Computed values

YMg₂Ge in P4/mmm, No. 123 was studied in r²SCAN, where its unscreened plasma energy of free electrons equals 5.16 eV, its least unscreened plasma energy over polarisations equals 4.77 eV, its lowest plasmon equals 13.75 eV, its sunlight absorbed by an opaque piece equals 42 %, its daylight through a 10 nm film equals 18 % and its width of hyperbolic range equals 0.00 eV.
Sc4Co3Al16 in P4/mmm was studied in r²SCAN, where its unscreened plasma energy of free electrons equals 2.64 eV, its least unscreened plasma energy over polarisations equals 1.61 eV, its lowest plasmon equals 16.02 eV, its sunlight absorbed by an opaque piece equals 44 %, its daylight through a 10 nm film equals 19 % and its width of hyperbolic range equals 0.00 eV.
Within r²SCAN, Zr₂Be₁₇ in R3̄m, No. 166 is found to have a unscreened plasma energy of free electrons of 4.21 eV, a lowest plasmon of 18.85 eV, a sunlight absorbed by an opaque piece of 44 %, a daylight through a 10 nm film of 25 %, a width of hyperbolic range of 0.00 eV and a mean interband ε2 from 800 to 2500 nm of 30.
Within r²SCAN, Hf₄C₂PS in P6̄m2, No. 187 is found to have a unscreened plasma energy of free electrons of 3.95 eV, a least unscreened plasma energy over polarisations of 2.35 eV, a lowest plasmon of 20.82 eV, a sunlight absorbed by an opaque piece of 50 %, a daylight through a 10 nm film of 37 % and a width of hyperbolic range of 0.08 eV.
Within r²SCAN, CaMg₂In₄ in I4/mmm, No. 139 is found to have a unscreened plasma energy of free electrons of 6.26 eV, a least unscreened plasma energy over polarisations of 6.19 eV, a lowest plasmon of 11.36 eV, a plasmonic quality −ε1/ε2 at 633 nm of 0.55, a sunlight absorbed by an opaque piece of 25 % and a daylight through a 10 nm film of 17 %.
Within r²SCAN, Ti₃Fe₂Ga in P4/mmm, No. 123 is found to have a unscreened plasma energy of free electrons of 3.07 eV, a least unscreened plasma energy over polarisations of 1.37 eV, a lowest plasmon of 15.57 eV, a sunlight absorbed by an opaque piece of 44 %, a daylight through a 10 nm film of 21 % and a width of hyperbolic range of 0.00 eV.
Zr2NiPd3Al2 in P3m1 was studied in r²SCAN, where its unscreened plasma energy of free electrons equals 4.37 eV, its least unscreened plasma energy over polarisations equals 3.43 eV, its lowest plasmon equals 13.93 eV, its sunlight absorbed by an opaque piece equals 48 %, its daylight through a 10 nm film equals 26 % and its width of hyperbolic range equals 0.00 eV.
ZrTa₂Se₆ in C2/m, No. 12 was studied in r²SCAN+rVV10, where its unscreened plasma energy of free electrons equals 3.64 eV, its least unscreened plasma energy over polarisations equals 1.27 eV, its lowest plasmon equals 20.18 eV, its plasmonic quality −ε1/ε2 at 633 nm equals 0.06, its sunlight absorbed by an opaque piece equals 59 % and its daylight through a 10 nm film equals 58 %.
Within r²SCAN, RhZnGa in C2/m is found to have a unscreened plasma energy of free electrons of 5.29 eV, a least unscreened plasma energy over polarisations of 4.44 eV, a lowest plasmon of 16.96 eV, a plasmonic quality −ε1/ε2 at 633 nm of 0.01, a sunlight absorbed by an opaque piece of 42 % and a daylight through a 10 nm film of 30 %.
Within r²SCAN, SrCaGaAl in Amm2, No. 38 is found to have a unscreened plasma energy of free electrons of 3.24 eV, a least unscreened plasma energy over polarisations of 2.62 eV, a lowest plasmon of 10.77 eV, a plasmonic quality −ε1/ε2 at 633 nm of 0.09, a sunlight absorbed by an opaque piece of 50 % and a daylight through a 10 nm film of 38 %.
Within r²SCAN, BaIn2Sn9 in R-3m is found to have a unscreened plasma energy of free electrons of 4.61 eV, a least unscreened plasma energy over polarisations of 4.42 eV, a lowest plasmon of 11.81 eV, a plasmonic quality −ε1/ε2 at 633 nm of 0.70, a sunlight absorbed by an opaque piece of 24 % and a daylight through a 10 nm film of 14 %.
Ca2ZrRh3 in Cmmm was studied in r²SCAN, where its unscreened plasma energy of free electrons equals 4.99 eV, its least unscreened plasma energy over polarisations equals 4.87 eV, its lowest plasmon equals 11.06 eV, its plasmonic quality −ε1/ε2 at 633 nm equals 0.40, its sunlight absorbed by an opaque piece equals 40 % and its daylight through a 10 nm film equals 38 %.